{"formula": "Ba(OH)Br (barium hydroxybromide)", "sg": "Pnma, no. 62", "xc": "r2SCAN with spin–orbit coupling", "Eg (r2SCAN+SOC) [eV]": 4.98}